Computed values

Calculations on Rb2BaPuF8 in I-4m2 with r²SCAN yield a hole eff. mass (c direction) of 20 m0. With r²SCAN, we obtain for Ba8Cr3N8 in No. 12 a m_h* (6° from c*) of 1.4 m0, a hole effective mass at 6° from the a axis of 2.3 m0 and a hole effective mass along [010] of 4.0 m0.